DFT results

monoclinic Ag₂Au₆Mn(0 0 1) surface [C2/m] (16.4 Å film) was studied in GGA-PBEsol, where its magnetization M equals 0.48 μB per atom.
Within v2-sregTM, L12 CrNi₃ is found to have a magnetization M of 0.56 μB per atom.
Within PBEsol+SOC, hexagonal Fe₂Mo(101̄0) surface [P6₃/mmc] (4.0 Å film) is found to have a magnetization M of 1.22 μB per atom.
Within r2SCAN+rVV10, monoclinic SbSe₄V [C2/m] is found to have a magnetization M of 0.00 μB per atom.